First-principles data

Within r2SCAN+rVV10, Hg$_2$TeBr$_3$ (space group P2$_1$/c) is found to have an electric field gradient V$_{zz}$ at Te of 44.0 ×10²¹ V/m² and a η of the EFG at Te of 0.49. Within r2SCAN+rVV10, Ru(0001) on ZrC(110) (rock salt structure) is found to have an equilibrium interfacial distance d$_0$ of 1.57 Å. Within r2SCAN+rVV10, LiZr$_2$Rh$_2$CuPbSn (space group R3m) (temperature: 300) is found to have a κ$_{ph}$ ∥ c (300 K, BTE, r2SCAN) of 1.29 W/(m·K). LaBrClF (space group R3m) was studied in r2SCAN + SOC, where its r2SCAN gap with SOC equals 4.20 eV. ZrCr2 on AlGaN2(000-1) was studied in r2SCAN meta-GGA, where its specific interfacial energy equals -0.14 J m⁻². Ti$_3$MoPd (space group Cmcm) was studied in r2SCAN meta-GGA, where its Ti 3d electron count per atom (filled states) equals 2.8, its E$_F$-referenced center of mass of the occupied Ti 3d partial DOS equals -1.44 eV, its Mo 4d electron count per atom (filled states) equals 5.7, its E$_F$-referenced center of mass of the occupied Mo 4d partial DOS equals -1.59 eV, its Pd 4d electron count per atom (filled states) equals 9.1 and its E$_F$-referenced center of mass of the occupied Pd 4d partial DOS equals -4.27 eV. Within PBEsol+U, UCd2P2O10 (space group C2/m) is found to have a calculated lowest direct bandgap of 2.604 eV. A sheet of Au2BrI (space group P42cm) (1 layer) was studied in optB88-vdW, where its cleavage energy equals 0.34 J m⁻².